With DFT (r2SCAN), we obtain for LiMgN2 (P6_3/mmc) a cell volume of 70.64 Å³, a number of formula units Z of 2 and a volume per atom of 8.830 Å³.